Simulation summary

We ran r2SCAN+rVV10 on orthorhombic SnPb$_5$S$_4$Se$_2$ (Cmmm) and found that its unit cell volume (Z = 2) is 642.4 Å³.

We ran PET-OMAD-S (machine-learned potential) on orthorhombic ScNbGa$_2$ (Pmm2) and found that its unit cell volume is 70.93 Å³ and its number of formula units Z is 1.

We ran PBEsol on tetragonal In$_3$GaAs$_3$Sb (P4/mmm) and found that its unit cell volume is 185.3 Å³ and its number of formula units Z is 1.

When orthorhombic ZnAl$_2$ (Pnma) is calculated with r2SCAN, the unit cell volume is 186.8 Å³, the number of atoms in the cell is 12 and the volume per atom is 15.57 Å³.

When orthorhombic MnTiO$_2$Br$_2$ (Pmm2) is calculated with rev-vdW-DF2, the unit cell volume is 111.3 Å³ and the number of atoms in the cell is 6.

When monoclinic Sn$_3$SSe$_5$ (Cm) is calculated with r2SCAN+D3(BJ), the unit cell volume (Z = 2) is 464.0 Å³ and the volume per atom is 25.78 Å³.

We ran r2SCAN on rhombohedral NaLuP$_2$O$_6$ (R3) and found that its unit cell volume (hexagonal axes, 30 atoms) is 421.0 Å³ and its volume per atom is 14.03 Å³.

We ran r2SCAN+U on monoclinic LiBi$_7$Ni$_3$SeO$_{24}$ (P2) and found that its unit cell volume is 880.6 Å³ and its number of atoms in the cell is 72.